Calculated properties

With r2SCAN + spin-orbit coupling, we obtain for PdBaAs2 (Cmcm) (remark: The undoped crystal's own electrons and holes change the coefficient by 10 μV/K or more up to 10²¹ per cm³ at 300 K, up to 10²¹ at 600 K and up to 10²¹ at 900 K, and the second set's often at heavier doping and lower temperature too. Those values, of which some even have their sign reversed, hang on the overlap, and on giving electrons and holes the same relaxation time. r2SCAN can close a real gap) an undoped electrical conductivity over relaxation time along the a axis at 300 K of 290 ×10¹⁸ per Ω m s, an undoped electrical conductivity over relaxation time along the a axis at 600 K of 300 ×10¹⁸ per Ω m s, an undoped electrical conductivity over relaxation time along the a axis at 900 K of 300 ×10¹⁸ per Ω m s, a relaxation-time-normalized electrical conductivity of the undoped crystal parallel to the b axis at 300 K of 77 ×10¹⁸ per Ω m s, a relaxation-time-normalized electrical conductivity of the undoped crystal parallel to the b axis at 600 K of 77 ×10¹⁸ per Ω m s and a relaxation-time-normalized electrical conductivity of the undoped crystal parallel to the b axis at 900 K of 77 ×10¹⁸ per Ω m s. Calculations on Hg3MgSe4 (P-43m) with r2SCAN + spin-orbit coupling (remark: The undoped crystal's own electrons and holes change the coefficient by 10 μV/K or more up to 10¹⁸ per cm³ at 300 K, up to 10¹⁹ at 600 K and up to 10²⁰ at 900 K, and the second set's often at heavier doping and lower temperature too. Those values, of which some even have their sign reversed, hang on the gap, and on giving electrons and holes the same relaxation time. r2SCAN usually makes a gap too narrow. HSE06 gives these bands a gap of 0.65 eV) yield an intrinsic σ/τ at 300 K of 0.018 ×10¹⁸ per Ω m s, an intrinsic σ/τ at 600 K of 0.37 ×10¹⁸ per Ω m s and an intrinsic σ/τ at 900 K of 1.2 ×10¹⁸ per Ω m s. With r2SCAN + spin-orbit coupling, we obtain for Zn2Sr2O2TeSe (P3m1) an intrinsic σ/τ at 600 K of 2.6e-05 ×10¹⁸ per Ω m s and an intrinsic σ/τ at 900 K of 0.0022 ×10¹⁸ per Ω m s. With r2SCAN + spin-orbit coupling, we obtain for AuCuTeSe3 (P21/m) (remark: The undoped crystal's own electrons and holes change the coefficient by 10 μV/K or more up to 10¹⁹ per cm³ at 300 K, up to 10²⁰ at 600 K and up to 10²⁰ at 900 K, and the second set's often at heavier doping and lower temperature too. Those values, of which some even have their sign reversed, hang on the gap, and on giving electrons and holes the same relaxation time. r2SCAN usually makes a gap too narrow. HSE06 gives these bands a gap of 0.37 eV) a largest principal value of the undoped σ/τ tensor at 300 K of 0.70 ×10¹⁸ per Ω m s, a largest principal value of the undoped σ/τ tensor at 600 K of 3.0 ×10¹⁸ per Ω m s, a largest principal value of the undoped σ/τ tensor at 900 K of 6.5 ×10¹⁸ per Ω m s, an undoped conductivity-to-relaxation-time ratio in the second most conductive principal direction at 300 K of 0.64 ×10¹⁸ per Ω m s, an undoped conductivity-to-relaxation-time ratio in the second most conductive principal direction at 600 K of 2.3 ×10¹⁸ per Ω m s and an undoped conductivity-to-relaxation-time ratio in the second most conductive principal direction at 900 K of 4.3 ×10¹⁸ per Ω m s.